Computed values

- Zr2SbP (P63/mmc): r²SCAN density of states at the Fermi level with spin-orbit coupling 0.25 per eV per atom
- BiAg₄Pd₃ (I4/mmm): r²SCAN density of states at the Fermi level with spin-orbit coupling 0.37 per eV per atom
- Cu₂Pt₂P (Ccc2): r²SCAN density of states at the Fermi level with spin-orbit coupling 0.34 per eV per atom, atomization energy per atom with SOC 4.53 eV per atom
- GaPt₂Sr (R3̄m): r²SCAN density of states at the Fermi level with spin-orbit coupling 0.41 per eV per atom
- CuPtCa₂N (P4/mmm): r²SCAN density of states at the Fermi level with spin-orbit coupling 0.12 per eV per atom, atomization energy per atom with SOC 4.28 eV per atom
- LaHf2CuP4 (Cmcm): r²SCAN density of states at the Fermi level with spin-orbit coupling 0.15 per eV per atom, atomization energy per atom with SOC 5.41 eV per atom
- PtLa₆As₂S₃ (C2/m): r2SCAN+rVV10 density of states at the Fermi level with spin-orbit coupling 0.61 per eV per atom
- IrMoZr₂ (Fm3̄m): r²SCAN density of states at the Fermi level with spin-orbit coupling 0.81 per eV per atom
- Ir₃ZrB₄ (P6₃/m): r²SCAN density of states at the Fermi level with spin-orbit coupling 0.33 per eV per atom, atomization energy per atom with SOC 6.74 eV per atom
- ordered Sn₂Sb₀.₅As₂.₅ (I4/mmm): r²SCAN density of states at the Fermi level with spin-orbit coupling 0.35 per eV per atom
- Al₅PtNiBa (Imm2): r²SCAN density of states at the Fermi level with spin-orbit coupling 0.28 per eV per atom
- InTl₂Se₃ (C2/c): r2SCAN+rVV10 density of states at the Fermi level with spin-orbit coupling 0.31 per eV per atom
- Ru₃WTa₄ (I4/mmm): r²SCAN density of states at the Fermi level with spin-orbit coupling 0.69 per eV per atom, atomization energy per atom with SOC 7.35 eV per atom
- Sn₃InSc₂ (I4₁/amd): r²SCAN density of states at the Fermi level with spin-orbit coupling 0.42 per eV per atom
- IrZr₂Si₂ (P4/mbm): r²SCAN density of states at the Fermi level with spin-orbit coupling 0.46 per eV per atom, atomization energy per atom with SOC 6.47 eV per atom
- InCuPtY (F4̄3m): r²SCAN density of states at the Fermi level with spin-orbit coupling 0.47 per eV per atom
- ZnIr₂Ni (C2/m): r²SCAN density of states at the Fermi level with spin-orbit coupling 0.69 per eV per atom, atomization energy per atom with SOC 4.81 eV per atom
- Nb14RhPt (Cmmm): r²SCAN density of states at the Fermi level with spin-orbit coupling 0.82 per eV per atom, atomization energy per atom with SOC 6.39 eV per atom
- ZnCuPt₂Sc₂ (Ibam): r²SCAN density of states at the Fermi level with spin-orbit coupling 0.54 per eV per atom, atomization energy per atom with SOC 4.82 eV per atom
- AuTi₂Zr (P4₂/mmc): r²SCAN density of states at the Fermi level with spin-orbit coupling 0.84 per eV per atom
- Au₂AgCa₃ (Cmmm): r²SCAN density of states at the Fermi level with spin-orbit coupling 0.60 per eV per atom
- Pd9Au2Zn (P4/mmm): r²SCAN density of states at the Fermi level with spin-orbit coupling 1.11 per eV per atom
- Bi₂Pt₃ (Ibam): r²SCAN density of states at the Fermi level with spin-orbit coupling 0.32 per eV per atom
- BaPtN (P42/mmc): r²SCAN density of states at the Fermi level with spin-orbit coupling 0.29 per eV per atom
- La₈Sb₄AsSe₃ (R3̄m): r2SCAN+rVV10 density of states at the Fermi level with spin-orbit coupling 0.40 per eV per atom
- IrBa₃O₇ (P4/mbm): r²SCAN density of states at the Fermi level with spin-orbit coupling 0.37 per eV per atom
- ZnZr₃Hf₃Sb₂ (P6̄2m): r²SCAN density of states at the Fermi level with spin-orbit coupling 0.44 per eV per atom
- AlTaZr₂B₈ (P6/mmm): r²SCAN density of states at the Fermi level with spin-orbit coupling 0.18 per eV per atom, atomization energy per atom with SOC 6.68 eV per atom
- Mg₅Sc₆Sb (Cmmm): r²SCAN density of states at the Fermi level with spin-orbit coupling 0.77 per eV per atom
- Y2NiPtBi2 (Pm): r²SCAN density of states at the Fermi level with spin-orbit coupling 0.013 per eV per atom
- HfMn₂Na₃S₆ (C2/m): r²SCAN density of states at the Fermi level with spin-orbit coupling 0.26 per eV per atom, atomization energy per atom with SOC 4.18 eV per atom
- Sn₂Ag₃Ba (C2/m): r²SCAN density of states at the Fermi level with spin-orbit coupling 0.50 per eV per atom